{"formula": "MgGaAlO4", "sg": "P4122", "xc": "r2SCAN", "vibrational entropy (50 K) [J/(mol K)]": 1.4, "vibrational entropy (100 K) [J/(mol K)]": 11.9, "vibrational entropy (200 K) [J/(mol K)]": 49.7, "vibrational entropy (298 K) [J/(mol K)]": 91.0, "vibrational entropy (600 K) [J/(mol K)]": 189.7, "vibrational entropy (1000 K) [J/(mol K)]": 273.0}
{"formula": "amorphous Ge–As–Te (10 at.% Ge, 40 at.% As and 50 at.% Te)", "xc": "r2SCAN+rVV10", "remark": "a learned potential made the glass", "vibrational entropy at 300 K [k_B per atom]": 5.41, "zero-point energy [meV/atom]": 22.4}
{"formula": "YFe4Al", "sg": "F-43m", "xc": "r2SCAN, quasi-harmonic to first order, at constant pressure, with the electrons' part, if any", "heat capacity at constant pressure at 300 K by r2SCAN [J/(mol K)]": 145.8}
{"formula": "MgRh6P4", "sg": "P-6m2", "xc": "r2SCAN", "energy above hull [meV/atom]": 32, "cohesive energy [eV/atom]": 5.16, "states at Fermi level [per eV per atom]": 0.40, "unenhanced Sommerfeld coefficient [mJ/(mol K²)]": 10.3, "density [g/cm³]": 8.42}
{"formula": "α-V3S", "xc": "r2SCAN", "energy above hull [meV/atom]": 43, "cohesive energy [eV/atom]": 4.86, "states at Fermi level [per eV per atom]": 0.76, "unenhanced Sommerfeld coefficient [mJ/(mol K²)]": 7.16, "density [g/cm³]": 6.15}
{"formula": "amorphous Si51Al49 oxynitride with 12% N", "xc": "r2SCAN+rVV10", "remark": "a learned potential made the glass", "vibrational entropy at 300 K [k_B per atom]": 1.60, "zero-point energy [meV/atom]": 99.1}
{"formula": "Y10FeAl3", "sg": "P63/mmc", "xc": "r2SCAN", "energy above hull [meV/atom]": 32, "cohesive energy [eV/atom]": 4.23, "states at Fermi level [per eV per atom]": 0.74, "unenhanced Sommerfeld coefficient [mJ/(mol K²)]": 24.6, "density [g/cm³]": 4.44}
{"formula": "Hf3Zr3ZnSb2", "sg": "P-62m", "xc": "r2SCAN", "energy above hull [meV/atom]": 0.0, "cohesive energy [eV/atom]": 5.34, "states at Fermi level [per eV per atom]": 0.44, "unenhanced Sommerfeld coefficient [mJ/(mol K²)]": 9.27, "density [g/cm³]": 9.62, "formation energy with spin-orbit coupling [eV/atom]": -0.591}
{"formula": "Nb8Pd", "case": "(001) film, about 14 Å thick ({110} on the underlying cubic axes)", "xc": "PBEsol+DMFT", "electronic heat capacity coefficient γ [mJ/(mol K²)]": 26.109}
{"formula": "Mg2GaAl3", "sg": "R-3m", "xc": "r2SCAN", "energy above hull [meV/atom]": 47, "cohesive energy [eV/atom]": 2.87, "states at Fermi level [per eV per atom]": 0.33, "unenhanced Sommerfeld coefficient [mJ/(mol K²)]": 4.62, "density [g/cm³]": 3.03}
{"formula": "AgCu2Ga", "sg": "P-6m2", "xc": "PBEsol", "lowest optical phonon at the zone centre (negative if imaginary) [cm⁻¹]": 67.11, "mean linear thermal expansion coefficient at 300 K [10⁻⁶/K]": 18.23, "thermal expansion coefficient across the c axis at 300 K [10⁻⁶/K]": 17.57, "thermal expansion coefficient along the c axis at 300 K [10⁻⁶/K]": 19.54, "mean Grüneisen parameter at 300 K": 2.414, "heat capacity at constant pressure at 300 K [J/(mol K)]": 100.48}
{"formula": "ScWGe2", "sg": "Pbam", "xc": "PET-OMat, harmonic, on a structure that the potential relaxed and DFT didn't", "ratio of the lowest phonon gap's upper edge to its lower (1 if there is no gap) by a learned potential": 1, "zero-point energy by a learned potential [meV per atom]": 30.8, "vibrational entropy at 298 K by a learned potential [J/(mol K)]": 132.0}